Simulation summary

When Al2BAs3 in #156 (at 1.5 GPa) is calculated with r2SCAN, the lowest optical phonon at the zone centre (negative if imaginary) is 68.76 cm⁻¹, the mean lattice thermal conductivity at 300 K is 39.18 W/(m K), the lattice thermal conductivity across the c axis at 300 K is 40.99 W/(m K), the lattice thermal conductivity along the c axis at 300 K is 35.56 W/(m K) and the mean lattice thermal conductivity at 300 K with a single isotope of each element is 39.41 W/(m K).

When CaH2Br2 in #2 is calculated with r2SCAN, the electron mass (at 2° from c) is 1.7 m_e, the electron mass (at 16° from the normal to the bc plane) is 2.3 m_e and the electron mass (at 3° from the normal to the ac plane) is 3.8 m_e.